First-principles data

Within DD-RSH-CAM, a N dopant on an O site in alpha-LiAlSi2O6 (site (0.11, 0.42, 0.14), multiplicity 8, Wyckoff letter f) is found to have a (0/-1) charge transition level above the VBM of 4.54 eV and a (0/-1) charge transition level below the CBM of 5.43 eV.

Within HSE06 with spin–orbit coupling, hole carriers in monoclinic C14H6AgN7O3 (space group Cm, #8) is found to have a maximum S²σ/τ at 300 K of 12 ×10¹⁰ W/(m K² s), a maximum S²σ/τ at 600 K of 14 ×10¹⁰ W/(m K² s) and a maximum S²σ/τ at 900 K of 13 ×10¹⁰ W/(m K² s).